Simulation summary

| crystal | symmetry | method | remark | result |
|---|---|---|---|---|
| Co6 Ir1 Pt1 | P-6m2 | DFT (r2SCAN) | - | cell volume per atom 12 Å³ per atom |
| ordered Ba0.25Sr0.25Ca0.5Au | R-3m | DFT (r2SCAN) | - | modulus of elasticity in shear 14.3 GPa; Young's modulus of elasticity 37.6 GPa; Poisson coefficient 0.31; mass per unit volume 8.01 g/cm^3; hydrostatic bulk modulus 27.4 GPa; universal anisotropy index (5G_V/GR + KV/KR − 6) 1.6 |
| Ac1 Ce2 Na3 S6 | C2/m | r²SCAN+rVV10 | - | density of states effective mass for electrons 3.9 mₑ; effective density of states at the conduction band edge at 300 K 1.9e+20 per cm³; energy separation to the next conduction band of the same spin 0.01 eV; density of states effective mass of holes 32 mₑ; effective density of states at the valence band edge at 300 K 4.6e+21 per cm³; ΔE to next VB (same spin) 2.00 eV |
| Ag1 Pd4 W1 | Pmmm | DFT (r2SCAN) | metallic, and in good metals electrons carry most of the heat | K/G 2.56; longitudinal sound velocity vL 4.72 km s⁻¹; vt 2.39 km s⁻¹; mean sound speed 2.68 km s⁻¹; Debye temperature θD 322 K; theoretical minimum κL 0.86 W m-1 K-1 |
| ordered InSb0.75P0.25 | Pmm2 | hybrid DFT (HSE06) | - | formation energy -0.2 eV/atom |
| K2 Na1 O9 Ta3 | P-3m1 | DFT-PBEsol | - | cell volume per atom 13 Å³ per atom |
| Al1 Na1 P2 S6 | Fdd2 | DFT (r2SCAN) | - | mean Na Bader volume 9.8 Å³; mean Al Bader volume 4.8 Å³; mean P Bader volume 11.0 Å³; mean S Bader volume 32.4 Å³ |
| Eu1 Pb1 | P4/mmm | DFT (r2SCAN) | - | C11 61.7 GPa; C12 24.5 GPa; C13 25.1 GPa; C33 79.7 GPa; C44 28.5 GPa; C66 22.4 GPa |
| Cd2 O6 Te1 Zn1 | R3 | DFT (r2SCAN) | - | cell volume per atom 12 Å³ per atom |
| Al1 Au1 Pd5 | P4/mmm | DFT (r2SCAN) | - | Pd 4d PDOS at EF (states/eV/Pd atom) 0.44; Au 5d PDOS at EF (states/eV/Au atom) 0.16; Al 3p PDOS at EF (states/eV/Al atom) 0.20 |
| Cd1 O8 Rb1 S2 | P-3 | DFT (r2SCAN) | - | cell volume per atom 15 Å³ per atom |
| ordered Hf0.5Zr0.5C | P4/mmm | DFT (r2SCAN) | - | cell volume per atom 13 Å³ per atom |